{"formula": "Sc2Se", "sg": "P4/nmm", "xc": "TM", "conventional cell volume [Å³]": 130.9, "number of formula units Z": 2, "volume per atom [Å³]": 21.82}
{"formula": "ScAuGe", "sg": "P63mc, hexagonal", "xc": "DFT-r2SCAN", "conventional cell volume [Å³]": 111.9, "number of atoms in the cell": 6}
{"formula": "MgMnCr5Te8", "sg": "C2/m", "xc": "DFT-r2SCAN", "conventional cell volume (30 atoms) [Å³]": 751.2}
{"formula": "CaPt4Bi", "sg": "F-43m", "xc": "DFT-r2SCAN", "conventional cell volume (Z = 4) [Å³]": 451.0}
{"formula": "LaPtP", "sg": "P-6m2, hexagonal", "xc": "DFT-r2SCAN", "conventional cell volume (Z = 1) [Å³]": 63.69}
{"formula": "URhGa2", "sg": "Cmcm", "xc": "DFT-r2SCAN", "conventional cell volume [Å³]": 289.9, "number of formula units Z": 4}
{"formula": "K2(SH)(SeH)", "sg": "Pm, monoclinic", "xc": "DFT-r2SCAN", "conventional cell volume (6 atoms) [Å³]": 147.1, "volume per atom [Å³]": 24.51}
{"formula": "W2RhCo", "sg": "I4/mmm, tetragonal", "xc": "DFT-HSE06", "conventional cell volume [Å³]": 109.2, "number of atoms in the cell": 8, "volume per atom [Å³]": 13.64}
{"formula": "Cu2HgGeTeSe3", "sg": "Cm", "xc": "r2SCAN+rVV10", "conventional cell volume [Å³]": 386.2, "number of formula units Z": 2}
{"formula": "ZrMnFePt5", "sg": "I4mm, tetragonal", "xc": "DFT-r2SCAN", "conventional cell volume [Å³]": 245.3, "number of formula units Z": 2, "volume per atom [Å³]": 15.33}
{"formula": "LiVO(O2)2", "sg": "Imm2, orthorhombic", "xc": "DFT-PBE", "conventional cell volume [Å³]": 246.7, "number of formula units Z": 2}
{"formula": "Sr2ZrTiO6", "sg": "Fm-3m, cubic", "xc": "vdW-DF", "conventional cell volume [Å³]": 547.7, "number of atoms in the cell": 40}
{"formula": "Sc3AgZn2", "sg": "P-3m1, trigonal", "xc": "DFT-PBEsol", "conventional cell volume [Å³]": 111.1, "number of atoms in the cell": 6}
{"formula": "perovskite KZnF3", "sg": "Pm-3m, cubic", "xc": "rev-vdW-DF2", "conventional cell volume [Å³]": 67.95, "number of formula units Z": 1, "volume per atom [Å³]": 13.59}
{"formula": "Zr2SnO5", "sg": "Cmmm, orthorhombic", "xc": "DFT-HSE06", "conventional cell volume [Å³]": 224.0, "number of formula units Z": 2}
{"formula": "In2TiO5", "sg": "Pnma, orthorhombic", "xc": "r2SCANh", "conventional cell volume (32 atoms) [Å³]": 377.0}
{"formula": "Ga3AlAs4", "sg": "P3m1, trigonal", "xc": "DFT-r2SCAN", "conventional cell volume [Å³]": 182.3, "number of formula units Z": 1}
{"formula": "Mo4SiP3", "sg": "P-6m2, hexagonal", "xc": "DFT-r2SCAN", "conventional cell volume (Z = 1) [Å³]": 116.2}
{"formula": "Li2MgCdP2", "sg": "P-4m2, tetragonal", "xc": "DFT (LDA)", "conventional cell volume (6 atoms) [Å³]": 104.6}
{"formula": "Sc2O2Se", "sg": "P-3m1, trigonal", "xc": "AM05", "conventional cell volume (5 atoms) [Å³]": 70.52}
{"formula": "Li2Be2CTe", "sg": "P4mm", "xc": "DFT-PBE", "conventional cell volume [Å³]": 78.73, "number of formula units Z": 1, "volume per atom [Å³]": 13.12}
{"formula": "HfNb2Mo3", "sg": "Cmmm, orthorhombic", "xc": "DFT-PBEsol", "conventional cell volume [Å³]": 200.8, "number of atoms in the cell": 12}
{"formula": "LaNiIn2", "sg": "Cmcm", "xc": "DFT-r2SCAN", "conventional cell volume [Å³]": 363.7, "number of formula units Z": 4}
{"formula": "TiW7", "sg": "P4/mmm, tetragonal", "xc": "DFT-PBEsol", "conventional cell volume [Å³]": 124.9, "number of formula units Z": 1}
{"formula": "PdPt2TeS4Se", "sg": "P1, triclinic", "xc": "optB88-vdW", "conventional cell volume [Å³]": 184.3, "number of formula units Z": 1, "volume per atom [Å³]": 20.48}
{"formula": "TiTaNb5Ru7", "sg": "Amm2", "xc": "PET-OMat-S (machine-learned potential)", "conventional cell volume (Z = 2) [Å³]": 446.2, "volume per atom [Å³]": 15.93}
{"formula": "CaLaIrCu", "sg": "Amm2", "xc": "DFT-r2SCAN", "conventional cell volume [Å³]": 188.2, "number of atoms in the cell": 8, "volume per atom [Å³]": 23.52}
{"formula": "MgScIrPt", "sg": "P4mm", "xc": "DFT-PBEsol", "conventional cell volume (4 atoms) [Å³]": 63.30}
{"formula": "Hg(OH)F", "sg": "Pmn21, orthorhombic", "xc": "optB86b-vdW", "conventional cell volume [Å³]": 101.0, "number of atoms in the cell": 8}
{"formula": "MnPd8", "sg": "C2/m, monoclinic", "xc": "DFT-r2SCAN", "conventional cell volume (18 atoms) [Å³]": 268.4}
{"formula": "stannite Cu2ZnGeS4", "xc": "DFT-HSE06", "conventional cell volume [Å³]": 302.2, "number of atoms in the cell": 16}
{"formula": "NbIr8", "sg": "I4/mmm, tetragonal", "xc": "DFT-r2SCAN", "conventional cell volume (Z = 2) [Å³]": 261.3}